Fe₅NiAl₆ [Cmmm]; DFT (r2SCAN); electric field gradient Vzz at Ni 2.94 ×10²¹ V/m²; electric field gradient asymmetry η at the nickel nucleus 0.41; abs(CQ) for Ni 11.5 MHz; highest-frequency Ni NQR line 5.91 MHz
RhAuZn6 [Fmmm]; DFT (r2SCAN); electric field gradient Vzz at Rh 1.34 ×10²¹ V/m²; electric field gradient asymmetry η at the rhodium nucleus 0.92
Cs₃GaGe₂O₇ [C2/c]; DFT (r2SCAN); electric field gradient Vzz at Ga -0.47 ×10²¹ V/m²; electric field gradient asymmetry η at the gallium nucleus 0.13; abs(CQ) for Ga 1.95 MHz; highest-frequency Ga NQR line 0.978 MHz; electric field gradient Vzz at Ge -9.20 ×10²¹ V/m²; electric field gradient asymmetry η at the germanium nucleus 0.49
Cs₄NaCe₃Se₈ [R-3m]; r2SCAN+rVV10; electric field gradient Vzz at Na 0.29 ×10²¹ V/m²; electric field gradient asymmetry η at the sodium nucleus 0.00; abs(CQ) for Na 0.718 MHz; highest-frequency Na NQR line 0.359 MHz
V₂AsN [P6₃/mmc]; DFT (r2SCAN); electric field gradient Vzz at V -0.82 ×10²¹ V/m²; electric field gradient asymmetry η at the vanadium nucleus 0.00; abs(CQ) for V 1.03 MHz; highest-frequency V NQR line 0.220 MHz; electric field gradient Vzz at As -12.6 ×10²¹ V/m²; electric field gradient asymmetry η at the arsenic nucleus 0.00
Rb4CoO4 [P42/nmc]; r2SCAN+U; electric field gradient Vzz at Rb 4.62 ×10²¹ V/m²; electric field gradient asymmetry η at the rubidium nucleus 0.56; abs(CQ) for Rb 14.9 MHz; highest-frequency Rb NQR line 7.83 MHz; electric field gradient Vzz at Co 0.10 ×10²¹ V/m²; electric field gradient asymmetry η at the cobalt nucleus 0.00
Ba₂YCu₂InO₇ [P4/mmm]; r2SCAN+U; electric field gradient Vzz at Ba -6.74 ×10²¹ V/m²; electric field gradient asymmetry η at the barium nucleus 0.00; abs(CQ) for Ba 38.4 MHz; highest-frequency Ba NQR line 19.2 MHz; electric field gradient Vzz at Y -2.61 ×10²¹ V/m²; electric field gradient asymmetry η at the yttrium nucleus 0.00
AgBiVO₅ [C2/c]; DFT (r2SCAN); electric field gradient Vzz at Ag 11.3 ×10²¹ V/m²; electric field gradient asymmetry η at the silver nucleus 0.90; electric field gradient Vzz at Bi -34.3 ×10²¹ V/m²; electric field gradient asymmetry η at the bismuth nucleus 0.11; abs(CQ) for Bi 350 MHz; highest-frequency Bi NQR line 58.2 MHz
Y₃Co₄B₄N₃ [I4/mmm]; DFT (r2SCAN); electric field gradient Vzz at Co 4.35 ×10²¹ V/m²; electric field gradient asymmetry η at the cobalt nucleus 0.10; abs(CQ) for Co 44.2 MHz; highest-frequency Co NQR line 9.47 MHz
CeRuSiH [P4/nmm]; DFT (r2SCAN); electric field gradient Vzz at H -0.08 ×10²¹ V/m²; electric field gradient asymmetry η at the hydrogen nucleus 0.00; abs(CQ) for H 0.0054 MHz; highest-frequency H NQR line 0.004 MHz
Sr₂Ir₂O₇ [Fd-3m]; DFT (r2SCAN); electric field gradient Vzz at Sr -19.6 ×10²¹ V/m²; electric field gradient asymmetry η at the strontium nucleus 0.00; abs(CQ) for Sr 145 MHz; highest-frequency Sr NQR line 24.1 MHz
GaMo₄Te₄Se₄ [F-43m]; DFT (r2SCAN); electric field gradient Vzz at Ga 0.61 ×10²¹ V/m²; electric field gradient asymmetry η at the gallium nucleus 0.39; abs(CQ) for Ga 2.52 MHz; highest-frequency Ga NQR line 1.29 MHz; electric field gradient Vzz at Mo -2.76 ×10²¹ V/m²; electric field gradient asymmetry η at the molybdenum nucleus 0.53
Sr₂BiAlS₅ [Cmc2₁]; DFT (r2SCAN); electric field gradient Vzz at Bi -20.7 ×10²¹ V/m²; electric field gradient asymmetry η at the bismuth nucleus 0.19; abs(CQ) for Bi 211 MHz; highest-frequency Bi NQR line 35.1 MHz; electric field gradient Vzz at Al -1.39 ×10²¹ V/m²; electric field gradient asymmetry η at the aluminum nucleus 0.42
Lu2TiO5 [C2/c]; DFT (r2SCAN); electric field gradient Vzz at Lu -13.7 ×10²¹ V/m²; electric field gradient asymmetry η at the lutetium nucleus 0.96; abs(CQ) for Lu 1155 MHz; highest-frequency Lu NQR line 223 MHz; electric field gradient Vzz at Ti 5.00 ×10²¹ V/m²; electric field gradient asymmetry η at the titanium nucleus 0.33
Sr₃CaRh [Ima2]; DFT (r2SCAN); electric field gradient Vzz at Ca -2.04 ×10²¹ V/m²; electric field gradient asymmetry η at the calcium nucleus 0.42; abs(CQ) for Ca 2.01 MHz; highest-frequency Ca NQR line 0.424 MHz; electric field gradient Vzz at Rh -5.42 ×10²¹ V/m²; electric field gradient asymmetry η at the rhodium nucleus 0.14
ordered Ca₃In₁.₅Al₀.₅ [P2₁/m]; DFT (r2SCAN); electric field gradient Vzz at Al 1.91 ×10²¹ V/m²; electric field gradient asymmetry η at the aluminum nucleus 0.60; abs(CQ) for Al 6.76 MHz; highest-frequency Al NQR line 1.91 MHz
Sr2Pd6Sb3 [P-62m]; DFT (r2SCAN); electric field gradient Vzz at Sr 1.54 ×10²¹ V/m²; electric field gradient asymmetry η at the strontium nucleus 0.00; abs(CQ) for Sr 11.3 MHz; highest-frequency Sr NQR line 1.89 MHz; electric field gradient Vzz at Sb -4.21 ×10²¹ V/m²; electric field gradient asymmetry η at the antimony nucleus 0.28
BaNiF6 [R-3m]; r2SCAN+U; electric field gradient Vzz at Ba 9.88 ×10²¹ V/m²; electric field gradient asymmetry η at the barium nucleus 0.00; abs(CQ) for Ba 56.4 MHz; highest-frequency Ba NQR line 28.2 MHz; electric field gradient Vzz at Ni 0.183 ×10²¹ V/m²; electric field gradient asymmetry η at the nickel nucleus 0.00
LaCu₂ZnGa [I-4m2]; DFT (r2SCAN); electric field gradient Vzz at La 6.47 ×10²¹ V/m²; electric field gradient asymmetry η at the lanthanum nucleus 0.00; abs(CQ) for La 32.2 MHz; highest-frequency La NQR line 6.90 MHz; electric field gradient Vzz at Cu 2.17 ×10²¹ V/m²; electric field gradient asymmetry η at the copper nucleus 0.55
Y4Ti3SnO14 [R-3m]; DFT (r2SCAN); electric field gradient Vzz at Ti 4.42 ×10²¹ V/m²; electric field gradient asymmetry η at the titanium nucleus 0.10; abs(CQ) for Ti 26.4 MHz; highest-frequency Ti NQR line 5.65 MHz; electric field gradient Vzz at Sn 9.43 ×10²¹ V/m²; electric field gradient asymmetry η at the tin nucleus 0.00
Ni₃Fe(PO₄)₄ [Pm]; r2SCAN+U; electric field gradient Vzz at Fe 5.51 ×10²¹ V/m²; electric field gradient asymmetry η at the iron nucleus 0.91
ScTaFe₂ [P4/mmm]; DFT (r2SCAN); electric field gradient Vzz at Sc 1.66 ×10²¹ V/m²; electric field gradient asymmetry η at the scandium nucleus 0.09; abs(CQ) for Sc 8.83 MHz; highest-frequency Sc NQR line 1.89 MHz; electric field gradient Vzz at Ta -8.32 ×10²¹ V/m²; electric field gradient asymmetry η at the tantalum nucleus 0.18
C₁₃H₉AlBCl₆N [P-1]; r2SCAN+rVV10; electric field gradient Vzz at N -4.22 ×10²¹ V/m²; electric field gradient asymmetry η at the nitrogen nucleus 0.77; abs(CQ) for N 2.08 MHz; highest-frequency N NQR line 1.97 MHz; electric field gradient Vzz at Al 0.46 ×10²¹ V/m²; electric field gradient asymmetry η at the aluminum nucleus 0.81
BaMnFeF7 [P21/c]; r2SCAN+U; electric field gradient Vzz at Ba -6.29 ×10²¹ V/m²; electric field gradient asymmetry η at the barium nucleus 0.99; abs(CQ) for Ba 35.9 MHz; highest-frequency Ba NQR line 20.7 MHz; electric field gradient Vzz at Mn -1.29 ×10²¹ V/m²; electric field gradient asymmetry η at the manganese nucleus 0.77
SrTaAsO6 [P312]; DFT (r2SCAN); electric field gradient Vzz at O 8.60 ×10²¹ V/m²; electric field gradient asymmetry η at the oxygen nucleus 0.25; abs(CQ) for O 5.32 MHz; highest-frequency O NQR line 1.58 MHz
Pr₂₁Fe₈C₁₂Bi₇ [Fm-3m]; DFT (r2SCAN); electric field gradient Vzz at Fe 3.77 ×10²¹ V/m²; electric field gradient asymmetry η at the iron nucleus 0.25; electric field gradient Vzz at C 1.30 ×10²¹ V/m²; electric field gradient asymmetry η at the carbon nucleus 0.75
Rb₂AgCrSe₄ [Fddd]; r2SCAN+rVV10; electric field gradient Vzz at Rb 1.62 ×10²¹ V/m²; electric field gradient asymmetry η at the rubidium nucleus 0.20; abs(CQ) for Rb 5.22 MHz; highest-frequency Rb NQR line 2.63 MHz; electric field gradient Vzz at Ag -5.04 ×10²¹ V/m²; electric field gradient asymmetry η at the silver nucleus 0.04
CdZnSe2 [P-4m2]; r2SCAN+rVV10; electric field gradient Vzz at Cd -3.33 ×10²¹ V/m²; electric field gradient asymmetry η at the cadmium nucleus 0.00; electric field gradient Vzz at Zn 1.23 ×10²¹ V/m²; electric field gradient asymmetry η at the zinc nucleus 0.00; abs(CQ) for Zn 3.64 MHz; highest-frequency Zn NQR line 1.09 MHz
TlBrF₂ [C2/m]; r2SCAN+rVV10; electric field gradient Vzz at F -9.27 ×10²¹ V/m²; electric field gradient asymmetry η at the fluorine nucleus 0.90
RbKMoSe₄ [P2₁/m]; r2SCAN+rVV10; electric field gradient Vzz at Rb 0.94 ×10²¹ V/m²; electric field gradient asymmetry η at the rubidium nucleus 0.97; abs(CQ) for Rb 3.04 MHz; highest-frequency Rb NQR line 1.75 MHz; electric field gradient Vzz at K 1.16 ×10²¹ V/m²; electric field gradient asymmetry η at the potassium nucleus 0.71
Ca₃GaSn₁₂ [P4/mmm]; DFT (r2SCAN); electric field gradient Vzz at Ga 0.84 ×10²¹ V/m²; electric field gradient asymmetry η at the gallium nucleus 0.00; abs(CQ) for Ga 3.46 MHz; highest-frequency Ga NQR line 1.73 MHz
YTiSi3 [P63/mmc]; DFT (r2SCAN); electric field gradient Vzz at Si -1.00 ×10²¹ V/m²; electric field gradient asymmetry η at the silicon nucleus 0.59